HfNb3CN3 [Amm2]; r²SCAN; unit cell volume (Z = 2): 178.8 Å³
CaAg$_{3}$Ga [#107]; GGA-PBEsol; unit cell volume (Z = 2): 202.9 Å³